When TiMnFePt [Pmmm] is calculated with PBEsol (remark: another spin order may be lower), the magnetic moment per formula unit is 4.40 μB. When monoclinic K2TiS3 [C2/c, no. 15] is calculated with r2SCAN, the magnetic moment per formula unit is 0.00 μB. When β-potassium bismuth sulfide is calculated with HSEsol, the magnetic moment per formula unit is 0.00 μB. When triclinic Ni3CrMoO8(SO4) [P-1, no. 2] is calculated with r2SCAN+D4, the magnetic moment per formula unit is 0.00 μB. When orthorhombic Ca2Y2O5 [Cmcm, no. 63] is calculated with PBE0, the magnetic moment per formula unit is 0.00 μB. When Ca2SbH [P4/nmm] is calculated with r2SCAN+rVV10, the magnetic moment per formula unit is 0.00 μB. When Mn2S3 [R-3c] is calculated with AM05, the magnetic moment per formula unit is 0.00 μB. We ran r2SCAN on tetragonal Ba2CuTa3O10 [P4/mmm, no. 123] and found that its magnetic moment per formula unit is 0.00 μB. When orthorhombic FeNiB [Ima2, no. 46] is calculated with LDA (VWN), the magnetic moment per formula unit is 1.88 μB. When orthorhombic NiPt2Cu3 [Pmmm, no. 47] is calculated with LDA (VWN) (remark: another spin order may be lower), the magnetic moment per formula unit is 0.80 μB. We ran r2SCAN+rVV10 on monoclinic PbZr3O2 [Pc, no. 7] and found that its magnetic moment per formula unit is 0.17 μB. When trigonal SnAsTe [P-3m1, no. 164] is calculated with r2SCAN+rVV10, the magnetic moment per formula unit is 0.00 μB. When cubic Ni2Zn3Ge [Fd-3m, no. 227] is calculated with r2SCAN, the magnetic moment per formula unit is 0.00 μB. We ran r2SCAN+rVV10 on Ba2In2Se5 [Pbca] and found that its magnetic moment per formula unit is 0.00 μB. We ran r2SCAN on orthorhombic Lu3Co4Tl3 [Cmmm, no. 65] (remark: the magnetic order is undecided) and found that its magnetic moment per formula unit is 6.76 μB. When monoclinic Tl2BaSiS4 [P2_1/c, no. 14] is calculated with r2SCAN+rVV10, the magnetic moment per formula unit is 0.00 μB.